DFT results

MnNi<sub>5</sub>Zn<sub>4</sub> (P4/mmm, tetragonal) by r²SCAN -> E<sub>hull</sub> 16 meV per atom, cohesive energy (E<sub>coh</sub>) 3.49 eV/atom, density of states at the Fermi level 0.37 per eV per atom, bare Sommerfeld coefficient 8.8 mJ/(mol K²), density ρ 8.63 g cm⁻³
PdAsS (Pca21) by r²SCAN -> E<sub>hull</sub> 12 meV per atom, cohesive energy (E<sub>coh</sub>) 3.71 eV/atom, density of states at the Fermi level 0.53 per eV per atom, bare Sommerfeld coefficient 3.78 mJ/(mol K²), density ρ 6.59 g cm⁻³
TaCoRuAl (F-43m, cubic) by r²SCAN -> E<sub>hull</sub> 73 meV per atom, cohesive energy (E<sub>coh</sub>) 6.24 eV/atom, density of states at the Fermi level 0.30 per eV per atom, bare Sommerfeld coefficient 2.80 mJ/(mol K²), density ρ 10.98 g cm⁻³, formation energy E<sub>f</sub> calculated with spin–orbit coupling (SOC) -0.596 eV/atom
InMo<sub>4</sub>O<sub>6</sub> (P4/mbm, tetragonal) by r²SCAN+U -> E<sub>hull</sub> 279 meV per atom, density of states at the Fermi level 0.14 per eV per atom, bare Sommerfeld coefficient 3.6 mJ/(mol K²), density ρ 6.81 g cm⁻³
Y<sub>3</sub>Cu<sub>4</sub>Au<sub>2</sub> (C2/m, monoclinic) by r²SCAN -> E<sub>hull</sub> 58 meV per atom, cohesive energy (E<sub>coh</sub>) 4.34 eV/atom, density of states at the Fermi level 0.54 per eV per atom, bare Sommerfeld coefficient 11.52 mJ/(mol K²), density ρ 8.71 g cm⁻³, formation energy E<sub>f</sub> calculated with spin–orbit coupling (SOC) -0.498 eV/atom
LaAg<sub>4</sub>Al<sub>2</sub> (I4/mmm, tetragonal) by r²SCAN -> E<sub>hull</sub> 44 meV per atom, cohesive energy (E<sub>coh</sub>) 3.49 eV/atom, density of states at the Fermi level 0.40 per eV per atom, bare Sommerfeld coefficient 6.58 mJ/(mol K²), density ρ 7.68 g cm⁻³
Mn<sub>2</sub>In<sub>9</sub> (P2<sub>1</sub>/c, monoclinic) by r²SCAN -> E<sub>hull</sub> 47 meV per atom, cohesive energy (E<sub>coh</sub>) 2.54 eV/atom, density of states at the Fermi level 0.52 per eV per atom, bare Sommerfeld coefficient 13.6 mJ/(mol K²), density ρ 7.30 g cm⁻³
Fe<sub>5</sub>Co<sub>24</sub> (I-43m, cubic) by r²SCAN -> E<sub>hull</sub> 61 meV per atom, cohesive energy (E<sub>coh</sub>) 4.73 eV/atom, density of states at the Fermi level 0.93 per eV per atom, bare Sommerfeld coefficient 63.8 mJ/(mol K²), density ρ 8.80 g cm⁻³
Ta4Nb5Pt2 (C2/m) by r²SCAN -> E<sub>hull</sub> 77 meV per atom, cohesive energy (E<sub>coh</sub>) 7.14 eV/atom, density of states at the Fermi level 0.68 per eV per atom, bare Sommerfeld coefficient 17.6 mJ/(mol K²), density ρ 13.69 g cm⁻³, formation energy E<sub>f</sub> calculated with spin–orbit coupling (SOC) -0.293 eV/atom
Sc<sub>3</sub>Au<sub>4</sub>Al<sub>2</sub> (C2/m, monoclinic) by r²SCAN -> E<sub>hull</sub> 44 meV per atom, cohesive energy (E<sub>coh</sub>) 4.46 eV/atom, density of states at the Fermi level 0.46 per eV per atom, bare Sommerfeld coefficient 9.72 mJ/(mol K²), density ρ 9.72 g cm⁻³, formation energy E<sub>f</sub> calculated with spin–orbit coupling (SOC) -0.835 eV/atom
Au<sub>4</sub>SnSb (C2/m, monoclinic) by r²SCAN -> E<sub>hull</sub> 73 meV per atom, cohesive energy (E<sub>coh</sub>) 3.23 eV/atom, density of states at the Fermi level 0.37 per eV per atom, bare Sommerfeld coefficient 5.28 mJ/(mol K²), density ρ 13.45 g cm⁻³, formation energy E<sub>f</sub> calculated with spin–orbit coupling (SOC) 0.022 eV/atom
TaNiPt2 (Pmmn) by r²SCAN -> E<sub>hull</sub> 0.0 meV per atom, cohesive energy (E<sub>coh</sub>) 6.69 eV/atom, density of states at the Fermi level 0.47 per eV per atom, bare Sommerfeld coefficient 4.48 mJ/(mol K²), density ρ 18.06 g cm⁻³, formation energy E<sub>f</sub> calculated with spin–orbit coupling (SOC) -0.694 eV/atom
CrPd<sub>6</sub>Zn<sub>5</sub> (Cmmm, orthorhombic) by r²SCAN -> E<sub>hull</sub> 11 meV per atom, cohesive energy (E<sub>coh</sub>) 3.46 eV/atom, density of states at the Fermi level 0.25 per eV per atom, bare Sommerfeld coefficient 7.2 mJ/(mol K²), density ρ 9.97 g cm⁻³
Eu<sub>2</sub>TcH<sub>6</sub> (Fm-3m, cubic) by r²SCAN -> E<sub>hull</sub> 0.0 meV per atom, cohesive energy (E<sub>coh</sub>) 3.32 eV/atom, density of states at the Fermi level 1.00 per eV per atom, bare Sommerfeld coefficient 21.24 mJ/(mol K²), density ρ 6.68 g cm⁻³
Zr<sub>4</sub>AgC<sub>3</sub> (P6<sub>3</sub>/mmc, hexagonal) by r²SCAN -> E<sub>hull</sub> 42 meV per atom, cohesive energy (E<sub>coh</sub>) 6.83 eV/atom, density of states at the Fermi level 0.41 per eV per atom, bare Sommerfeld coefficient 7.68 mJ/(mol K²), density ρ 6.92 g cm⁻³
Sr<sub>3</sub>Mg<sub>2</sub>In<sub>4</sub> (C2/m, monoclinic) by r²SCAN -> E<sub>hull</sub> 31 meV per atom, cohesive energy (E<sub>coh</sub>) 2.51 eV/atom, density of states at the Fermi level 0.46 per eV per atom, bare Sommerfeld coefficient 9.72 mJ/(mol K²), density ρ 4.58 g cm⁻³